Task: estimate the r²SCAN+rVV10 result for TlRaLaBr₆ [P-6, No. 174].
Answer: unit-cell volume 287.8 Å³ and number of formula units Z 1

Task: estimate the DFT (PBE) result for Hf₂Nb₃CN₄ [Immm, No. 71].
Answer: volume of the conventional unit cell 228.2 Å³ and number of atoms in the cell 20

Q: What does PET-OMat-S (machine-learned potential) give for rock-salt ZnO [Fm-3m]?
A: The unit cell volume is 81.78 Å³ and the number of atoms in the cell is 8.

Task: estimate the PBE+SOC result for diamond-cubic Sn.
Answer: unit-cell volume 298.9 Å³ and number of atoms in the cell 8

Q: What does DFT (PBEsol) give for Co3AgAl4 [Im-3m]?
A: The unit cell volume (Z = 2) is 198.6 Å³ and the volume per atom is 12.42 Å³.

Q: What does DFT (PBEsol) give for Mg₃ZnMo₄O₁₆ [C2, No. 5]?
A: The cell volume V is 520.7 Å³, the number of formula units Z is 2 and the volume per atom is 10.85 Å³.

Task: estimate the PET-OMat-S (machine-learned potential) result for InAlSe₂ [C2/c, No. 15].
Answer: volume of the conventional unit cell 458.9 Å³ and number of formula units Z 4

Q: What does DFT-LDA give for Be3Al2Si6O18 [P6/mcc]?
A: The volume of the conventional unit cell is 666.4 Å³ and the number of formula units Z is 2.

Task: estimate the DFT (PBEsol) result for ZrCd3 [Pm-3m].
Answer: cell volume (Z = 1) 81.96 Å³

Task: estimate the r2SCAN meta-GGA result for ThOTe [P4/nmm] (remark: it relaxed far from the starting structure).
Answer: unit cell volume 146.3 Å³ and number of atoms in the cell 6

Q: What does HSE06 hybrid DFT give for Nb2Ti2GeSi [P4mm]?
A: The conventional cell volume is 95.13 Å³ and the number of formula units Z is 1.

Task: estimate the DFT (PBE) result for ordered Sn₀.₁₂₅Ge₀.₁₂₅Si₀.₇₅ [P-42m, No. 111].
Answer: cell volume V 180.2 Å³ and number of atoms in the cell 8